TiSe2 (P21/c) | GAM | softest optical mode frequency at q = 0 (negative if unstable): 38.80 cm-1
LaCoC₂ (Cc) | HSE06 + SOC | undoped thermopower at room temperature with ∇T along the direction of best electrical conduction: -167 uV/K | undoped thermopower at 600 K with ∇T along the direction of best electrical conduction: -85 uV/K | undoped thermopower at 900 K with ∇T along the direction of best electrical conduction: -58 uV/K | Seebeck coefficient S of the undoped material at room temperature along the axis of second-highest conductivity: 269 uV/K | Seebeck coefficient S of the undoped material at 600 K along the axis of second-highest conductivity: 108 uV/K | Seebeck coefficient S of the undoped material at 900 K along the axis of second-highest conductivity: 52 uV/K
Ga₃Al₂P₃Sb₂ (100) surface (Imm2), 4.0 Å thick | hybrid DFT (HSE06) | valence band maximum below the vacuum level: 5.87 eV
TiTaV4 (F-43m) | DFT (r2SCAN) | DOS at the Fermi level (SOC included): 1.92 per eV per atom | E_coh (SOC): 5.12 eV/atom
Hf3V2Al6 (Pmmn) | DFT (r2SCAN) | ω_p: 2.30 eV | Fermi-surface rms average of v_F: 2.71 ×10⁵ m/s | product of electrical resistivity ρ and carrier mean free path λ: 27.7 ×10⁻¹⁶ Ω m² | ħω_p,min: 1.65 eV | maximum plasma energy ħω_p: 2.97 eV | best-axis ρλ: 17.2 ×10⁻¹⁶ Ω m²
LiSr₂CuO₄ (P4/mmm) | DFT-PBEsol | elastic tensor component C33: 185.7 GPa | elastic tensor component C44: 50.02 GPa | Poisson's ratio ν_H in the Hill approximation: 0.265 | isotropic aggregate V_P: 5.978 km s⁻¹ | transverse elastic wave velocity in the polycrystal: 3.382 km s⁻¹ | elastic Debye temperature θ_D: 478.0 K
SrRh₆Sn₃Si (P6̄m2) | DFT (r2SCAN) | NN Rh–Si separation: 2.43 Å | NN Rh–Sn separation: 2.65 Å | NN Sr–Sn separation: 3.22 Å
cadmium(II) sulfide (R3m), electrons as charge carriers | r²SCAN + SOC | maximum PF/τ at room temperature: 1.6 ×10¹⁰ W/(m K² s) | maximum PF/τ at 600 K: 4.4 ×10¹⁰ W/(m K² s) | maximum PF/τ at 900 K: 7.9 ×10¹⁰ W/(m K² s)
Cs₂Zr(AsO₄)₂ (P3̄) | DFT (r2SCAN) | NN As–O separation: 1.66 Å | NN Zr–O separation: 2.09 Å | NN Cs–O separation: 2.99 Å
NiPd9Zn2 (P4/mmm) | r²SCAN + SOC | spin magnetization: 0.14 T
Ca₃Pt₃In (Cmcm) | DFT (r2SCAN) | EFG V_zz (In): 24.6 ×10²¹ V/m² | In-site field-gradient asymmetry parameter: 0.29 | absolute value of the nuclear quadrupole coupling constant of indium: 460 MHz | highest zero-field quadrupole resonance frequency of the In nuclei: 76.1 MHz
β-digallium triselenide (Cc) | DFT (r2SCAN) | stiffness coefficient c46: -8.3 GPa
film of Fm3̄m Ag(110) on I4₁/amd CaCrO₄(100) | r²SCAN+rVV10 with HSE06 band edges (remark: this method failed a lab check: a barrier's change between two metals on one substrate) | Schottky barrier Φ_n: 0.272 eV | Schottky barrier Φ_p: 3.29 eV
MnFe₄Al₃ (P4/mmm), [001] axis strained uniaxially by +2% | PBEsol+SOC (remark: doubtful: the run may have ended in a false, metastable or unconverged electronic or spin state) | density of states N(E) averaged over approximately E_F ± 0.2 eV: 1.102 states/eV per atom
MoNi₅Rh₆ (Cmmm) | r²SCAN + SOC | m_orb(Mo) for M ∥ c: -0.005 μB | molybdenum orbital moment m_orb for S ∥ a: -0.006 μB
C12H13NO5 (P-1) | r²SCAN + SOC | r²SCAN energy gap with spin-orbit interaction: 2.90 eV
LaIrGe (Pnma) | DFT (r2SCAN) | La 5d PDOS at E_F (states/eV/La atom): 0.45 | La 4f PDOS at E_F (states/eV/La atom): 0.080 | Ir 5d PDOS at E_F (states/eV/Ir atom): 0.44 | Ge 4s PDOS at E_F (states/eV/Ge atom): 0.034 | Ge 4p PDOS at E_F (states/eV/Ge atom): 0.44
MgTiAu₂Si₂ (P6̄m2) | r²SCAN+D3(BJ)-ATM | density of states N(E) averaged over approximately E_F ± 0.2 eV: 0.289 states/eV per atom | spin polarization near the Fermi level: 38.40 % | largest local magnetic moment (spin contribution): 0.275 μB
TiPdGe (P6̄2m), [0001] axis strained uniaxially by +0.8% | SevenNet-l3i5 (machine-learned potential) | ΔE vs. the undeformed cell: 0.175 meV per atom | tension-positive uniaxial stress: 0.450 GPa
cuprous sulfate (C2/c) | DFT (r2SCAN) (remark: without LO-TO splitting) | maximum zone-center phonon frequency (no LO-TO splitting): 1125 cm-1
CdZn₂S₃ (Cc) | GW (G0W0@PBEsol) | theoretical energy band gap: 2.57 eV
Ti₅Si₄ (110) surface (P4₁2₁2), Ti₅Si₄ termination above 2 Si | DFT (r2SCAN) | work function φ: 4.59 eV
Mg4Sn3Ge3O16 (P3m1), neutral O vacancy (next to 2 Ge and 1 Mg), 26-atom cell | DFT (r2SCAN) | mean outward relaxation of the nearest neighbours around the defect: 0.077 Å | largest displacement of a host atom: 0.352 Å
NbPSe (Immm) | DFT (r2SCAN) | shear modulus: 80.1 GPa | modulus of elasticity: 200 GPa | Poisson's ratio ν: 0.25 | mass per unit volume: 6.38 g cm⁻³ | modulus of hydrostatic compression: 132 GPa | universal anisotropy: 0.18